Computed values

MoCo2Cu (space group I4/mmm, no. 139) by HSE12s -> unit cell volume 91.42 Å³, number of formula units Z 2
TaSiC2 (space group P-4m2, no. 115) by PBEsol -> unit cell volume (4 atoms) 48.91 Å³